First-principles data

[SOGGA] Ca₂Ni₃CuSiGe (space group P3m1, No. 156): mean atomic volume = 16.9 Å3/atom
[r2SCAN+rVV10] Sn0.244Ca0.756Te (space group Fm-3m), random alloy: mean atomic volume = 32.1 Å3/atom
[PBEsol] TaNi₇ (space group Fm3̄m, No. 225), ε_[110] = +3%, uniaxial: mean atomic volume = 11.3 Å3/atom
[r2SCAN] BaSr2Be4Si4B4O21 (space group Pmn21): mean atomic volume = 10.2 Å3/atom
[r2SCAN+rVV10] ZrAsF (space group P1, No. 1): mean atomic volume = 17.4 Å3/atom
[r2SCAN+rVV10] SrPb₂SnBr₈ (space group P2/m, No. 10): mean atomic volume = 36.0 Å3/atom
[r2SCAN] Sc₂HfRh (space group Cmcm, No. 63): mean atomic volume = 20.8 Å3/atom
[MACE-MPA-0 (machine-learned potential)] PdNi₅ (space group P6̄m2, No. 187): mean atomic volume = 11.8 Å3/atom